DFT results

r²SCAN run on Cs₂CdFe(CN)₆ in Fm3̄m finished: shortest C–N bond length = 1.17 Å, shortest Fe–C bond length = 1.87 Å, shortest Cd–N bond length = 2.31 Å, shortest Cs–N bond length = 3.80 Å
r²SCAN+rVV10 with HSE06 band edges run on Tl(0001) on YAlO₃(001) (orthorhombic perovskite structure) finished: Schottky barrier height for electrons = 3.23 eV